Computed values

Crystal & Symmetry & Functional & B$_{0}$ [GPa] \\
\hline
Co5ZnGa4 & P4/mmm & r2SCAN & 159 \\
orthorhombic TaCr$_{2}$B$_{4}$ & No. 71 & r2SCAN & 242 \\